Calculated properties

Sc2AgGa3 (P3m1)
functional: r²SCAN
ΔE_hull: 0.0 meV per atom
atomization energy per atom: 3.80 eV atom⁻¹
electronic density of states at the Fermi level N(EF): 0.22 per eV per atom
Sommerfeld parameter γ from the bare DOS at EF: 3.12 mJ/(mol K²)
calculated density: 6.13 g/cm3

In2Fe3La12 (I4/mmm)
functional: r²SCAN
ΔE_hull: 101 meV per atom
atomization energy per atom: 3.96 eV atom⁻¹
electronic density of states at the Fermi level N(EF): 0.89 per eV per atom
Sommerfeld parameter γ from the bare DOS at EF: 35.7 mJ/(mol K²)
calculated density: 6.29 g/cm3

Pt3Pd3Ni2 (Immm)
functional: r²SCAN
ΔE_hull: 22 meV per atom
atomization energy per atom: 4.90 eV atom⁻¹
electronic density of states at the Fermi level N(EF): 0.77 per eV per atom
Sommerfeld parameter γ from the bare DOS at EF: 14.56 mJ/(mol K²)
calculated density: 15.08 g/cm3
formation energy with SOC: -0.070 eV atom⁻¹

Li4ScNp3S8 (R-3m)
functional: r²SCAN
ΔE_hull: 40 meV per atom
atomization energy per atom: 4.85 eV atom⁻¹
electronic density of states at the Fermi level N(EF): 0.01 per eV per atom
Sommerfeld parameter γ from the bare DOS at EF: 0.3 mJ/(mol K²)
calculated density: 5.20 g/cm3
formation energy with SOC: -1.878 eV atom⁻¹

GaRh2Y6 (Immm)
functional: r²SCAN
ΔE_hull: 21 meV per atom
atomization energy per atom: 4.88 eV atom⁻¹
electronic density of states at the Fermi level N(EF): 0.69 per eV per atom
Sommerfeld parameter γ from the bare DOS at EF: 14.67 mJ/(mol K²)
calculated density: 5.86 g/cm3

Pd5SrH8 (P1)
functional: r²SCAN
ΔE_hull: 55 meV per atom
atomization energy per atom: 3.14 eV atom⁻¹
electronic density of states at the Fermi level N(EF): 0.08 per eV per atom
Sommerfeld parameter γ from the bare DOS at EF: 2.5 mJ/(mol K²)
calculated density: 6.57 g/cm3

KPu2Cl6 (P-31m)
functional: r2SCAN+rVV10
ΔE_hull: 60 meV per atom
atomization energy per atom: 4.20 eV atom⁻¹
electronic density of states at the Fermi level N(EF): 0.61 per eV per atom
Sommerfeld parameter γ from the bare DOS at EF: 12.87 mJ/(mol K²)
calculated density: 4.23 g/cm3
formation energy with SOC: -2.348 eV atom⁻¹

Ir3MnY2P4 (P-4m2)
functional: r²SCAN
ΔE_hull: 75 meV per atom
atomization energy per atom: 5.71 eV atom⁻¹
electronic density of states at the Fermi level N(EF): 0.32 per eV per atom
Sommerfeld parameter γ from the bare DOS at EF: 7.5 mJ/(mol K²)
calculated density: 9.54 g/cm3
formation energy with SOC: -1.060 eV atom⁻¹

V2TaP (Cmcm)
functional: r²SCAN
ΔE_hull: 0.0 meV per atom
atomization energy per atom: 5.95 eV atom⁻¹
electronic density of states at the Fermi level N(EF): 0.49 per eV per atom
Sommerfeld parameter γ from the bare DOS at EF: 4.60 mJ/(mol K²)
calculated density: 9.39 g/cm3
formation energy with SOC: -0.774 eV atom⁻¹

Zn4Pt2Y (P4_2/mnm)
functional: r²SCAN
ΔE_hull: 0.0 meV per atom
atomization energy per atom: 3.77 eV atom⁻¹
electronic density of states at the Fermi level N(EF): 0.33 per eV per atom
Sommerfeld parameter γ from the bare DOS at EF: 5.53 mJ/(mol K²)
calculated density: 10.5 g/cm3
formation energy with SOC: -0.703 eV atom⁻¹

In6PtBa (P4/mmm)
functional: r²SCAN
ΔE_hull: 18 meV per atom
atomization energy per atom: 3.29 eV atom⁻¹
electronic density of states at the Fermi level N(EF): 0.31 per eV per atom
Sommerfeld parameter γ from the bare DOS at EF: 5.76 mJ/(mol K²)
calculated density: 8.00 g/cm3
formation energy with SOC: -0.527 eV atom⁻¹

Ir3CrLa2As4 (P-4m2)
functional: r²SCAN
ΔE_hull: 82 meV per atom
atomization energy per atom: 5.31 eV atom⁻¹
electronic density of states at the Fermi level N(EF): 0.39 per eV per atom
Sommerfeld parameter γ from the bare DOS at EF: 9.3 mJ/(mol K²)
calculated density: 10.55 g/cm3
formation energy with SOC: -0.886 eV atom⁻¹

Sn6Nb6Zr (P6/mmm)
functional: r²SCAN
ΔE_hull: 0.0 meV per atom
atomization energy per atom: 5.20 eV atom⁻¹
electronic density of states at the Fermi level N(EF): 0.39 per eV per atom
Sommerfeld parameter γ from the bare DOS at EF: 11.8 mJ/(mol K²)
calculated density: 8.27 g/cm3
formation energy with SOC: -0.290 eV atom⁻¹

CsV2WO8 (P-3m1)
functional: r2SCAN+U
ΔE_hull: 45 meV per atom
electronic density of states at the Fermi level N(EF): 0.11 per eV per atom
Sommerfeld parameter γ from the bare DOS at EF: 3.0 mJ/(mol K²)
calculated density: 4.12 g/cm3
density of states at the Fermi level with spin-orbit coupling: 0.10 per eV per atom

Ti2Pd2GaAl (P-6m2)
functional: r²SCAN
ΔE_hull: 20 meV per atom
atomization energy per atom: 4.68 eV atom⁻¹
electronic density of states at the Fermi level N(EF): 0.51 per eV per atom
Sommerfeld parameter γ from the bare DOS at EF: 7.20 mJ/(mol K²)
calculated density: 7.34 g/cm3

IrRh3Ca2Si4 (P-4m2)
functional: r²SCAN
ΔE_hull: 82 meV per atom
atomization energy per atom: 5.59 eV atom⁻¹
electronic density of states at the Fermi level N(EF): 0.43 per eV per atom
Sommerfeld parameter γ from the bare DOS at EF: 10.2 mJ/(mol K²)
calculated density: 6.92 g/cm3
formation energy with SOC: -0.954 eV atom⁻¹